DFT results

Al1 Au5 Li1 [P4/mmm, #123] by PET-OMat-S (machine-learned potential) → ΔHf -0.37 eV atom⁻¹
Ca1 Cd4 Li8 [I4/mmm, #139] by DFT (r2SCAN) → ΔHf -0.19 eV atom⁻¹
Fe3 P1 W2 [P63/mmc, #194] by DFT (r2SCAN) → ΔHf -0.10 eV atom⁻¹
ordered YMg0.5Zn0.5 [P4/mmm, #123] by DFT (r2SCAN) → ΔHf -0.24 eV atom⁻¹
brown phase BaNd2CuO5 by r²SCAN+U → ΔHf -2.94 eV atom⁻¹
C9H6EuN3O7 [P-1] by r²SCAN+rVV10 → ΔHf -0.77 eV atom⁻¹
Cu2 La1 Mg1 Si2 [P-3m1, #164] by DFT (r2SCAN) → ΔHf -0.48 eV atom⁻¹
laurite (RuS2) by DFT (r2SCAN) → ΔHf -0.70 eV atom⁻¹; vs experimental value: formation enthalpy = -49.2 kcal/mol (298 K)
Cs2CaLa2Ti4O13 [Cmc21] by DFT (r2SCAN) → ΔHf -3.32 eV atom⁻¹
Al2 Cu1 Y2 [C2/m, #12] by DFT (r2SCAN) → ΔHf -0.45 eV atom⁻¹
Fe6InGaB [P-6], spins ferromagnetic by r²SCAN+rVV10 → ΔHf -0.03 eV atom⁻¹
Sc4PTe4 [C2/m] by PET-MAD-S 1.6 (machine-learned potential) → ΔHf -1.52 eV atom⁻¹
Ge2 Ni2 Pd1 Rh1 [P4mm, #99] by hybrid DFT (HSE06) (remark: doubtful: it includes the strain energy of another functional's geometry) → ΔHf -0.57 eV atom⁻¹
LaCl2I [P21/m] by hybrid DFT (HSE06) → ΔHf -2.37 eV atom⁻¹
Al4 La1 Nb1 [F-43m, #216] by r²SCAN-L → ΔHf -0.29 eV atom⁻¹
Ta2Zn3Ge [P63/mmc] by DFT (r2SCAN) → ΔHf -0.15 eV atom⁻¹